Computed values

ZrSi<sub>5</sub>C<sub>4</sub>Ge<sub>2</sub> (P3m1, No. 156) / r²SCAN / lowest zone-center optical phonon frequency (negative if imaginary): 26.27 cm⁻¹
Hf<sub>2</sub>N<sub>2</sub>S (P-3m1, No. 164), point defect V<sub>Hf</sub> / HSE / ε(4-/3-) − E<sub>v</sub>: 0.82 eV / E<sub>c</sub> − ε(4-/3-): 0.95 eV
Sc3PuS4 (R-3m) / r²SCAN / first-neighbor distance r(Sc–S): 2.60 angstrom / first-neighbor distance r(Pu–S): 2.81 angstrom
CdCr2PaO8 (I-4m2) / r2SCAN+U / Pa 5f orbital occupancy per atom: 1.4 / DOS-weighted average of E − E<sub>VBM</sub> over occupied Pa 5f states: -3.85 eV / O 2p orbital occupancy per atom: 4.8 / DOS-weighted average of E − E<sub>VBM</sub> over occupied O 2p states: -4.18 eV
Y<sub>2</sub>Au (Pnma, No. 62), point defect Cd<sub>Au</sub>, 1 in 8 / GGA-PBEsol / density of states within about 0.4 eV of the Fermi energy: 0.846 states/eV per atom
La<sub>4</sub>GeZrO<sub>10</sub> (Amm2, No. 38) / HSE / calculated smallest valence-to-conduction band gap at the same k-point: 4.835 eV / 50th-percentile optical transition energy: 10.21 eV
Hf3Ir (Pm-3n) / SOGGA / density of states within about 0.2 eV of the Fermi energy: 1.138 states/eV per atom
Sc<sub>6</sub>Ga<sub>2</sub>O (Fm-3m, No. 225), point defect V<sub>O</sub><sup>0</sup>, 36-atom cell / r²SCAN / average outward relaxation of the first-neighbor shell around the defect: -0.010 angstrom / maximum change in position of a host atom: 0.015 angstrom
LuScIn (P4/nmm, No. 129) / PET-OMAD-S (machine-learned potential) / C<sub>11</sub>: 67.80 GPa / C<sub>12</sub>: 45.99 GPa / C<sub>13</sub>: 40.62 GPa / C<sub>33</sub>: 111.9 GPa / C<sub>44</sub>: -7.07 GPa
CsVOF<sub>3</sub> (Pbam, No. 55) / r2SCAN+U / site-averaged V spin moment (incl. induced contributions): 1 μ_B
TaRu2 (Pnma), spin-orbit: if heavy / the Boltzmann equation for a metal (on r2SCAN's electron-phonon coupling, with PBEsol's spin-orbit correction) / intrinsic (phonon-limited) resistivity ρ at 300 K: 40.80 uOhm cm / electrical resistivity due to phonon scattering at 300 K in the direction of highest conductivity (r²SCAN plus any spin-orbit coupling correction): 32.32 uOhm cm / ratio of worst-direction to best-direction resistivity in r2SCAN, after any SOC correction: 2.36 / electron mean free path λ (300 K): 4.1 nm / Drude relaxation time at 300 K (r2SCAN, with any spin-orbit correction): 9.8 fs / ρ(300 K) for 8 nm × 8 nm wire (r2SCAN, SOC-corrected where applicable): 43.0 uOhm cm
β-MoGe<sub>2</sub> (I4/mmm, No. 139) / r²SCAN / density of states within about 0.4 eV of the Fermi energy: 0.203 states/eV per atom
LaTa<sub>5</sub>N<sub>4</sub> (C2/m, No. 12) / r²SCAN / volumetric mass density: 12.28 g cm⁻³ / E<sub>compound</sub> − E<sub>competing</sub> phases: 124 meV atom⁻¹ / cohesive energy: 7.39 eV atom⁻¹ / density of states at the Fermi level: 0.29 per eV per atom
C36 TaCo2 (P63/mmc) / r²SCAN / d ln M/d ln V: 3.20 / hydrostatic bulk modulus: 188 GPa
amorphous Si69Ca31 oxynitride with 45% N / r2SCAN+rVV10 (remark: a learned potential made the glass) / minimum thermal conductivity at 300 K (Cahill-Pohl model): 1.2 W m⁻¹ K⁻¹ / high-temperature limit of the Cahill-Pohl minimum thermal conductivity: 1.5 W m⁻¹ K⁻¹ / longitudinal sound velocity: 7.04 km/s / transverse sound velocity: 3.89 km/s
Ge<sub>4</sub>RuP<sub>4</sub> (P1, No. 1), -1.5% biaxial strain in the (001) plane / PET-MAD-S 1.6 (machine-learned potential) / lowest zone-center optical phonon frequency (negative if imaginary): 130.5 cm⁻¹
AgMo<sub>2</sub>O<sub>2</sub>(PO<sub>4</sub>)(P<sub>2</sub>O<sub>7</sub>) (P2<sub>1</sub>/c, No. 14) / r2SCAN+U / C<sub>44</sub>: 38.6 GPa / C<sub>55</sub>: 30.6 GPa / C<sub>66</sub>: 21.8 GPa / C<sub>15</sub>: 12.3 GPa / C<sub>25</sub>: 4.3 GPa / C<sub>35</sub>: 9.4 GPa
Hf<sub>5</sub>TiC<sub>5</sub> (C2/m, No. 12) / r²SCAN / real dielectric function ε<sub>1</sub>(633 nm): 5.3 / imaginary permittivity ε″ at 633 nm: 21
YScH<sub>2</sub>Cl<sub>4</sub> (P-6m2, No. 187) / r2SCAN+rVV10 shifted to the HSE06 gap / refractive index for 589 nm light polarised normal to the c axis: 2.15 / refractive index along the c axis at 589 nm: 1.96
NaSbTe2 (R-3m) / r2SCAN+rVV10 / electric field gradient V<sub>zz</sub> at Na: -0.157 ×10²¹ V/m² / Na quadrupolar asymmetry parameter η<sub>Q</sub>: 0.00 / magnitude of e²qQ/h at the Na site: 0.395 MHz / highest pure quadrupole resonance frequency of sodium: 0.198 MHz / electric field gradient V<sub>zz</sub> at Sb: 1.72 ×10²¹ V/m² / Sb quadrupolar asymmetry parameter η<sub>Q</sub>: 0.00
(121)-oriented K<sub>5</sub>Te<sub>3</sub> surface (I4/m, No. 87) / r²SCAN / valence band maximum below the vacuum level: 3.2 eV
scheelite HfGeO<sub>4</sub> / r²SCAN / calculated direct band gap: 5.14 eV / calculated fundamental gap including spin–orbit effects: 4.99 eV
Fm-3m RbI(110) on Immm CsS(101) / r2SCAN+rVV10 / work of separation W<sub>sep</sub>: 0.264 J m-2 / minimum distance across the interface d<sub>min</sub>: 3.35 angstrom / interfacial dipole: 0.840 eV
delafossite CuGaO<sub>2</sub>, point defect C<sub>O</sub>, in the growth that favours it most / r2SCAN with HSE06 band edges / energy of defect formation with the Fermi level at the gap centre: 6.58 eV